First-principles data

## MoWO6 (space group P4mm)
PET-OMat-S (machine-learned potential) results
volume of the unit cell: 114.4 Å³
number of formula units Z: 1

## Mg$_{3}$Zn$_{7}$Te$_{2}$O$_{16}$ (space group C222$_{1}$, No. 20)
r2SCAN meta-GGA results
unit cell volume (112 atoms): 1243 Å³

## MgLi8 (space group I4/mmm)
r2SCAN meta-GGA results
volume of the unit cell (18 atoms): 373.6 Å³

## SnMo$_{6}$S$_{8}$ Chevrel phase
r2SCAN meta-GGA results
unit cell volume (hexagonal axes, Z = 3): 849.2 Å³